tetragonal MnCoAl$_{2}$ (I4/mmm) by r2SCAN => surface energy of the most stable facet and termination 1.71 J/m²